Computed values

compound & space group & system & functional & remark & result \\
\hline
Ti3Co2Ag3 & P-62m & - & r²SCAN & - & formation energy -0.09 eV/atom \\
HfBeC & P63/mmc & - & r²SCAN & - & compression modulus 225 GPa \\
In0.5Ga0.5P/In0.3125Ga0.6875P grown on GaAs(001) & - & - & HSE06 with spin–orbit coupling & - & barrier height for electrons going from In0.5Ga0.5P to In0.3125Ga0.6875P 0.0883 eV; barrier height for holes going from In0.5Ga0.5P to In0.3125Ga0.6875P -0.0683 eV; calculated Eg(In0.5Ga0.5P) 1.94 eV; calculated Eg(In0.3125Ga0.6875P) 1.96 eV \\
V2Mn2Ga & I4mm & - & r²SCAN & - & gallium 4p occupation number per atom 2.6; EF-referenced center of mass of the occupied Ga 4p partial DOS -3.40 eV \\
CdGaAlTe4 & I-4 & - & r²SCAN & - & calculated density 5.19 g/cm^3; formation energy ΔEcp relative to the most competing phases 0 meV atom⁻¹; E_coh per atom 2.90 eV/atom \\
MnPaO5 & C2/c & - & r²SCAN & - & density of states at the Fermi level 0.53 per eV per atom \\
Rb2MoS4 & Pnma & - & r²SCAN+rVV10 & - & ⟨V_Bader⟩(Rb) 27.5 Å^3; ⟨V_Bader⟩(Mo) 14.5 Å^3; ⟨V_Bader⟩(S) 34.3 Å^3 \\
Fe2PdO5 & C2/c & - & r²SCAN+U & - & C46 0.0 GPa \\
NdRhSn & P-62m & - & r²SCAN & metallic, and in good metals electrons carry most of the heat & B/G ratio 3.23; vl 4.08 km/s; sound velocity vT (shear mode) 1.91 km/s; Debye sound velocity vD 2.15 km/s; ΘD 228 K; minimum lattice contribution to the thermal conductivity 0.56 W/m·K \\
VTiAs2 & Pmc21 & on the lattice of VCrAs2 & HSE & - & near-Fermi-level density of states (DOS, window half-width ≈ 0.2 eV) 0.389 states/eV per atom \\
CdSO3-II & - & - & r²SCAN shifted to the HSE06 gap & - & E_onset (direct absorption, α = 1/μm) 5.09 eV; calculated optical absorption onset relative to Eg 0.13 eV; E_onset (direct absorption, α = 10/μm) 5.84 eV; direct contribution to the absorption coefficient at 589 nm 0.00 per μm; photovoltaic efficiency limit of a 0.5 μm film from direct optical transitions 0.0 % \\
YPt6Ge & P4/mmm & - & r²SCAN & - & (ρλ)_max (worst transport axis) 18.5 ×10⁻¹⁶ Ω m² \\